DFT results

Formula; Symmetry; Theory; Remark; Result
PdCu4; I4/m; PET-OMat-S (machine-learned potential); -; unit cell volume (10 atoms) 125.8 Å³
chalcopyrite magnesium silicon diphosphide; I-42d; DFT-LDA; -; unit cell volume (16 atoms) 324.9 Å³
ThAgAsO; P4/nmm; HSE; -; "cell volume 145.8 Å³; number of atoms in the cell 8"
O3-potassium chromite; -; PET-OMat-S (machine-learned potential); not the ground state; "conventional cell volume (hexagonal axes) 152.0 Å³; number of formula units Z 3"
Cs2KScV2O8; P3m1; GGA-PBE; -; volume of the unit cell (Z = 1) 250.7 Å³
CaCu2GaAl; I-4m2; GGA-PBEsol; -; "volume of the unit cell 172.3 Å³; number of atoms in the cell 10"
Cu2ZnTiS2Se2; Fmm2; r2SCAN+rVV10; -; "cell volume 641.6 Å³; number of atoms in the cell 32"
Rh2Ru2Te3I2; R3m; r2SCAN+rVV10; -; unit-cell volume (hexagonal axes, Z = 3) 615.1 Å³
CePtSbH; P3m1; r²SCAN; -; "unit cell volume 75.80 Å³; number of formula units Z 1"
lutecium; P6_3/mmc; GGA-PBE; -; "volume of the conventional unit cell (2 atoms) 58.28 Å³; volume per atom 29.14 Å³"
calcium dioxide; Pnma; r²SCAN; -; "unit cell volume 152.0 Å³; number of atoms in the cell 12; volume per atom 12.67 Å³"
MgZnGaSbN4; Pc; r²SCAN; -; cell volume (Z = 2) 202.4 Å³
rhombohedral nickel(III) fluoride; R-3c; AM05; -; cell volume V (hexagonal axes, Z = 6) 261.0 Å³
Ti2Bi; I4/mmm; GGA-PBEsol; -; "conventional cell volume 237.0 Å³; number of atoms in the cell 12"
KTlS; P21/m; PBEsol+D3(BJ); -; volume of the conventional unit cell (Z = 2) 169.3 Å³
BaSrMg2Zn4Ge4; C2/m; GGA-PBEsol; -; "unit cell volume 498.6 Å³; number of formula units Z 2"
YZnSn; Imma; GGA-PBE; -; "cell volume 271.4 Å³; number of formula units Z 4"
ordered PbSe0.75Te0.25; Fmmm; r²SCAN; -; "unit-cell volume 1973 Å³; number of atoms in the cell 64; volume per atom 30.83 Å³"
Ag4C2SO5; Pm; r²SCAN; -; "unit cell volume 166.9 Å³; number of atoms in the cell 12"
antiferrodistortive strontium titanium trioxide; -; r2SCAN+D3(BJ)-ATM; -; "unit cell volume 236.7 Å³; number of atoms in the cell 20"
ScIn2AlN4; Pmm2; SevenNet-0 (machine-learned potential); -; "volume of the conventional unit cell 93.45 Å³; number of formula units Z 1"
Ti2MoGe2Si4; C222; r²SCAN; -; "cell volume 257.7 Å³; number of atoms in the cell 18"
BaLaF5; C2/c; r2SCAN+SOC; -; "cell volume (28 atoms) 462.7 Å³; volume per atom 16.52 Å³"
Zr2TiNi2Pd2As4; Pm; r²SCAN; -; "unit cell volume 182.9 Å³; number of atoms in the cell 11"
V6AsP; Pm-3; GGA-PBEsol; -; "unit cell volume 98.82 Å³; number of formula units Z 1"
lithium strontium orthosilicate; P3_121; r²SCAN; -; "unit cell volume 270.7 Å³; number of atoms in the cell 24"
platinum; Fm-3m; GGA-PBE; -; "conventional cell volume 62.46 Å³; number of atoms in the cell 4"
Ga7B3; R-3m; r²SCAN; -; "unit cell volume (hexagonal axes, 240 atoms) 4068 Å³; volume per atom 16.95 Å³"
HfPd2Cu; I4/mmm; HISS; -; "unit cell volume (8 atoms) 122.5 Å³; volume per atom 15.31 Å³"
MnP-type platinum monogermanide; -; MACE-MPA-0 (machine-learned potential); -; unit cell volume (8 atoms) 134.2 Å³
K3NaSe2O6; P-3; MS2; -; "volume of the conventional unit cell 207.9 Å³; number of formula units Z 1"
Ti2InO; P6_3/mmc; HSE; -; "cell volume 112.5 Å³; number of formula units Z 2; volume per atom 14.06 Å³"